{"compound": "GaNbO4", "space_group": "C2/m", "system": "(100) surface, ending in O over Nb", "method": "r2SCAN", "outward relaxation of surface O atoms relative to the slab center [Å]": -0.28}
{"compound": "intermetallic YNi2", "space_group": "P6/mmm, no. 191", "method": "r2SCAN", "electric field gradient V_zz at Y [×10²¹ V/m²]": -4.82, "η_Q(Y)": 0.00, "electric field gradient V_zz at Ni [×10²¹ V/m²]": -2.62, "η_Q(Ni)": 0.00, "abs(C_Q) for Ni [MHz]": 10.3, "Ni NQR frequency ν_NQR (highest line) [MHz]": 5.14}
{"compound": "cesium magnesium vanadium chloride (Cs2MgVCl6)", "space_group": "P-3m1, no. 164", "method": "HSE06", "calculated direct gap E_g^dir [eV]": 4.58}
{"compound": "intermetallic ZrMnAl2", "space_group": "Cmcm, no. 63", "method": "r2SCAN", "electric field gradient V_zz at Zr [×10²¹ V/m²]": -4.31, "η_Q(Zr)": 0.03, "abs(C_Q) for Zr [MHz]": 18.4, "Zr NQR frequency ν_NQR (highest line) [MHz]": 5.51, "electric field gradient V_zz at Mn [×10²¹ V/m²]": -3.41, "η_Q(Mn)": 0.96}
{"compound": "GaAlB2N4", "space_group": "Cm, no. 8", "system": "-2.4% biaxial strain in the (100) plane", "method": "HSE06", "calculated smallest direct gap [eV]": 5.396}
{"compound": "indium aluminum arsenide (In4AlAs5)", "space_group": "I-4, no. 82", "method": "PBEsol", "minimum optical phonon frequency ω_min at the Γ point (imaginary modes negative) [cm^-1]": 59.49}
{"compound": "rubidium gold copper telluride (Rb2AuCuTe2)", "system": "(100) slab, about 8 Å thick (on the ordered crystal's own axes), with Tl for the outermost Rb", "method": "PBEsol", "CBM depth below vacuum [eV]": 4.28}
{"compound": "thallium indium oxide (TlInO3)", "space_group": "R-3, no. 148", "method": "r2SCAN", "calculated direct gap E_g^dir [eV]": 0.40, "calculated band gap including spin-orbit coupling [eV]": 0.37}